First-principles data

## AuCdSn3 in R3m
DFT-r2SCAN results
cell volume V (hexagonal axes): 429.8 Å³
number of formula units Z: 3

## Fe2GeSe5 in No. 5
DFT-r2SCAN results
cell volume V: 409.1 Å³
number of atoms in the cell: 16

## TiAuAg2 in I4/mmm
rSCAN results
remark: doubtful: it relaxed to a cell whose proportions differ from the given one's by over 8%
cell volume V (8 atoms): 136.8 Å³

## Au-Sn compound Au6Sn5 in No. 15
DFT-r2SCAN results
cell volume V (44 atoms): 997.5 Å³

## Na2SeO4 in No. 70
DFT (LDA) results
cell volume V: 735.2 Å³
number of formula units Z: 8
volume per atom: 13.13 Å³

## Hf-Nb-Tc compound Hf2Nb9Tc in No. 51
DFT-r2SCAN results
cell volume V: 437.8 Å³
number of formula units Z: 2
volume per atom: 18.24 Å³

## sodium calcium oxide Na7Ca5O4 in No. 166
DFT-r2SCAN results
cell volume V (hexagonal axes): 1150 Å³
number of atoms in the cell: 48

## cadmium magnesium sulfide Cd3Mg2S5 in No. 160
PET-MAD-S 1.6 (machine-learned potential) results
cell volume V (hexagonal axes): 729.1 Å³
number of formula units Z: 3
volume per atom: 24.30 Å³